{"compound": "GaSb0.489P0.511", "space_group": "F-43m", "system": "random alloy", "method": "r2SCAN+rVV10", "⟨dNN(Ga–Sb)⟩ [Å]": 2.60, "⟨dNN(Ga–P)⟩ [Å]": 2.40}
{"compound": "Co0.746Rh0.254", "space_group": "Fm-3m", "system": "random mixed crystal", "method": "r2SCAN meta-GGA", "average Co–Co nearest-neighbor distance [Å]": 2.54, "⟨dNN(Co–Rh)⟩ [Å]": 2.57, "average Rh–Rh nearest-neighbor distance [Å]": 2.64}
{"compound": "CdS0.5Te0.5", "space_group": "P63mc", "system": "random mixed crystal", "method": "r2SCAN+rVV10", "⟨dNN(Cd–S)⟩ [Å]": 2.57, "⟨dNN(Cd–Te)⟩ [Å]": 2.80}